Simulation summary

| compound | symmetry | functional | result |
|---|---|---|---|
| Y₄MnOS₆ | P6₃mc, hexagonal | DFT (r2SCAN) | switching energy barrier ΔE (upper limit) 202 meV/atom; upper limit on the depth of the polar energy well 202 meV/atom; upper bound on the theoretical polarization switching field 172 MV/cm; excess energy of the non-polar reference phase over the polar crystal 202 meV/atom |
| Sr₁₁InSb₉ | Iba2, orthorhombic | r2SCAN+rVV10 | switching energy barrier ΔE (upper limit) 100 meV/atom; upper limit on the depth of the polar energy well 100 meV/atom; upper bound on the theoretical polarization switching field 46.7 MV/cm; excess energy of the non-polar reference phase over the polar crystal 100 meV/atom |
| AgSeF5 | Cc | DFT (r2SCAN) | switching energy barrier ΔE (upper limit) 130 meV/atom; upper limit on the depth of the polar energy well 130 meV/atom; excess energy of the non-polar reference phase over the polar crystal 130 meV/atom |
| Ca₃SiO₅ (C3S) | P6₃mc, hexagonal | DFT (r2SCAN) | switching energy barrier ΔE (upper limit) 244 meV/atom; upper limit on the depth of the polar energy well 244 meV/atom; upper bound on the theoretical polarization switching field 75.9 MV/cm; excess energy of the non-polar reference phase over the polar crystal 244 meV/atom |